DFT results

Task: estimate the DFT (r2SCAN) result for Ir₅B₂P in I4/mcm.
Answer: net magnetic moment 0.00 μB/formula unit